DFT results

| Compound | Symmetry | Functional | Result |
|---|---|---|---|
| orthorhombic Sb3N5 | Cmcm | SevenNet-l3i5 (machine-learned potential) | unit cell volume (32 atoms) 451.1 Å³; volume per atom 14.10 Å³ |
| rhombohedral MgCd3Zn3Te7 | R3m | PBEsol | unit cell volume (hexagonal axes, 42 atoms) 1315 Å³ |
| tetragonal Ba4SiGe3N8 | P-4 | PBEsol | unit cell volume 242.7 Å³; number of atoms in the cell 16; volume per atom 15.17 Å³ |
| tetragonal NbPt6Ga | P4/mmm | MACE-MPA-0 (machine-learned potential) | unit cell volume 125.3 Å³; number of atoms in the cell 8; volume per atom 15.66 Å³ |
| MnCo2P2O8 | P21/c | PBE+U | unit cell volume (26 atoms) 308.6 Å³ |
| monoclinic K2In2S3Te | C2 | PBEsol | unit cell volume 499.6 Å³; number of atoms in the cell 16 |
| Mn4Co5Sb4 | I4/m | r2SCAN | unit cell volume (26 atoms) 454.2 Å³ |
| rhombohedral ZrBr | R-3m | optB86b-vdW | unit cell volume (hexagonal axes) 298.9 Å³; number of formula units Z 6; volume per atom 24.91 Å³ |
| rhombohedral CuNiO2 | R-3m | r2SCAN | unit cell volume (hexagonal axes, 12 atoms) 123.7 Å³; volume per atom 10.31 Å³ |
| hexagonal La2Rh3Ge | P6_3/mmc | MACE-MPA-0 (machine-learned potential) | unit cell volume 232.9 Å³; number of atoms in the cell 12 |
| monoclinic CsAgP2O6 | P2_1/c | r2SCAN | unit cell volume 658.8 Å³; number of atoms in the cell 40; volume per atom 16.47 Å³ |
| monoclinic NaAuSe2 | P2_1/c | PBEsol | unit cell volume (16 atoms) 380.1 Å³; volume per atom 23.76 Å³ |